DFT results

C₆Al₂Cl₁₀N₂S₄ (space group P-1) by HSE06+D3(BJ) => unit cell volume (Z = 1) 520.3 Å³
In₃Ag₈Sb (space group R3m) by r²SCAN => unit cell volume (hexagonal axes, 36 atoms) 727.8 Å³
vanadium trioxide (V₂O₃) (space group Ibca) by r2SCAN+U => unit cell volume 832.0 Å³, number of formula units Z 16
Ag3Al4 (space group I4/mmm) by r²SCAN => unit cell volume 229.9 Å³, number of atoms in the cell 14
BeRh₆ZrSc (space group F-43m) by r²SCAN => unit cell volume (Z = 4) 519.1 Å³
NbHfPb₂O₆ (space group P4/mmm) by SevenNet-l3i5 (machine-learned potential) => unit cell volume 141.7 Å³, number of formula units Z 1
CsCl-type CdHo by r²SCAN => unit cell volume (Z = 1) 50.82 Å³, volume per atom 25.41 Å³
IrTe₅ (space group C2/m) by PET-OMat-S (machine-learned potential) => unit cell volume (Z = 2) 349.9 Å³